First-principles data

Calculations on LiZr2S3 (space group P31) with r²SCAN yield an energy of formation of -1.81 eV per atom.

With r²SCAN, we obtain for Ca2YCu9 (space group P63/mmc) an energy of formation of -0.13 eV per atom.

Calculations on Nb2Mo2CN2 (space group Imm2) with SG4 yield an energy of formation of -0.65 eV per atom.

Calculations on F6GeSr (space group No. 225) with BEEF-vdW yield an energy of formation of -3.15 eV per atom.

With r2SCAN+U, we obtain for FeO9P3Rb (space group No. 1) an energy of formation of -2.39 eV per atom.

With r²SCAN, we obtain for PbSnSeTe (space group P2/m) an energy of formation of -0.45 eV per atom.

Calculations on Mg2Rh3Y3Zn (space group No. 38) with r²SCAN yield an energy of formation of -0.69 eV per atom.

With r²SCAN, we obtain for Na2PtS2 (space group No. 36) an energy of formation of -1.03 eV per atom.

Calculations on As2Ni4Yb (space group No. 136) with r²SCAN yield an energy of formation of -0.60 eV per atom.

With GGA-PBEsol, we obtain for B3C2ErGd (space group No. 47) ((2+2) SL) an energy of formation of -0.51 eV per atom.

With GGA-PBEsol, we obtain for PdRuTi6 (space group No. 200) an energy of formation of -0.32 eV per atom.

With r²SCAN, we obtain for SrAu4Sn (space group F-43m) an energy of formation of -0.41 eV per atom.

With r²SCAN, we obtain for Ca2ZnTeO6 (space group R-3) an energy of formation of -2.21 eV per atom.

With r2SCAN+rVV10, we obtain for C14H16O3S (space group No. 2) an energy of formation of -0.23 eV per atom.

With r²SCAN, we obtain for Ag2GeSr2 (space group No. 12) an energy of formation of -0.38 eV per atom.

Calculations on NNiSr2Zn (space group No. 123) with r²SCAN yield an energy of formation of -0.38 eV per atom.